First-principles data

CsCdBr3 in P63/mmc, interstitial Cs; r²SCAN+rVV10 with HSE06 band edges (remark: further charges may be stable); unpaired-electron count n$_{unp}$ at a net charge of +1 0.00; unpaired-electron count n$_{unp}$ at a net charge of 0 1
rhombohedral sodium lutetium sulfide in R$\bar{3}$m, No. 166, S-site P (P$_\text{S}$); r²SCAN with HSE06 band edges (remark: further charges may be stable); unpaired-electron count n$_{unp}$ at a net charge of +3 0.00; unpaired-electron count n$_{unp}$ at a net charge of +2 1; unpaired-electron count n$_{unp}$ at a net charge of 0 1; unpaired-electron count n$_{unp}$ at a net charge of -1 0.00